DFT results

chalcopyrite ZnSnAs2 (space group I-42d), holes / r²SCAN+SOC (remark: The undoped crystal's own electrons and holes change the coefficient by 10 μV/K or more up to 10¹⁸ per cm³ at 600 K and up to 10¹⁹ at 900 K, and the second set's often at heavier doping and lower temperature too. Those values, of which some even have their sign reversed, hang on the gap, and on giving electrons and holes the same relaxation time. r2SCAN usually makes a gap too narrow. HSE06 gives these bands a gap of 0.71 eV) / Seebeck coefficient α for a doping density of 1e+18/cm³ at 600 K 231 uV/K / Seebeck coefficient α for a doping density of 1e+19/cm³ at 600 K 346 uV/K / Seebeck coefficient α for a doping density of 1e+20/cm³ at 600 K 180 uV/K / Seebeck coefficient α for a doping density of 1e+21/cm³ at 600 K 73 uV/K
Mg2Cd2TeSe3 (space group C2), electrons / r²SCAN+SOC / Seebeck coefficient α for a doping density of 1e+18/cm³ at 600 K -363 uV/K / Seebeck coefficient α for a doping density of 1e+19/cm³ at 600 K -178 uV/K / Seebeck coefficient α for a doping density of 1e+20/cm³ at 600 K -56 uV/K
GeSb$_2$Se$_4$ (space group #166), conduction electrons / r²SCAN+SOC (remark: The undoped crystal's own electrons and holes change the coefficient by 10 μV/K or more up to 10¹⁹ per cm³ at 600 K and up to 10¹⁹ at 900 K, and the second set's often at heavier doping and lower temperature too. Those values, of which some even have their sign reversed, hang on the gap, and on giving electrons and holes the same relaxation time. r2SCAN usually makes a gap too narrow. HSE06 gives these bands a gap of 0.30 eV) / Seebeck coefficient α for a doping density of 1e+18/cm³ at 600 K -100 uV/K / Seebeck coefficient α for a doping density of 1e+19/cm³ at 600 K -228 uV/K / Seebeck coefficient α for a doping density of 1e+20/cm³ at 600 K -123 uV/K
lanthanum dioxide carbonate (La$_2$O$_2$(CO$_3$)) (space group #15), conduction electrons / HSE06+SOC / Seebeck coefficient α for a doping density of 1e+18/cm³ at 600 K -667 uV/K / Seebeck coefficient α for a doping density of 1e+19/cm³ at 600 K -469 uV/K / Seebeck coefficient α for a doping density of 1e+20/cm³ at 600 K -274 uV/K / Seebeck coefficient α for a doping density of 1e+21/cm³ at 600 K -99 uV/K